tetragonal CuSn₃O₄ (space group P4mm) by rev-vdW-DF2 => unit cell volume 134.0 Å³, number of formula units Z 1